Sr2MgSbAs [Cmc21] / r2SCAN and r2SCAN+rVV10 / max. EO coefficient rij 1.64 pm/V / maximum electro-optic figure of merit n³r 37.8 pm/V / largest n³r divided by the dielectric constant along the field 2.71 pm/V
half-Heusler LiMgAs / DFT-r2SCAN / max. EO coefficient rij 2.08 pm/V / maximum electro-optic figure of merit n³r 36.9 pm/V / largest n³r divided by the dielectric constant along the field 3.27 pm/V / refraction index 2.61